Simulation summary

crystal  symmetry  case  functional  remark  result
glassy O63.64La18.18Hf18.18  -  Na at an interstitial site (Na_i)  HSE06 hybrid DFT  this method failed its lab check; a learned potential made the glass; the carrier often lies away from the defect  σ[ε(+1/0)] over sites, level referenced to the VBM 0.22 eV
Ba4Pd3Cu  Pmm2  -  r2SCAN meta-GGA  -  ρλ along the worst axis 33.3 ×10⁻¹⁶ Ω m²